According to r2SCAN+rVV10, Ibam V6Si5(011) on P42/mnm MgF2(110) has a shortest distance across the interface of 2.07 Å and an interfacial dipole of 0.169 eV.